formula & functional & shortest distance across [Å] & interface dipole [eV] \\
\hline
sodium(110)/magnesium orthogermanate (110) junction & r²SCAN+rVV10 & 2.23 & -1.98 \\
AuSn(10$\bar{1}$1)/magnesium chloride (0001) junction & r²SCAN+rVV10 & 3.05 & 0.419 \\